DFT results

An aluminum-on-beryllium substitution in MgBeSn2As4 (space group I-4, #82) was studied in r2SCAN+rVV10 with HSE06 band edges, where its (+/0) donor level above the valence band equals 1.26 eV and its (+/0) donor level below the conduction band equals 0.01 eV.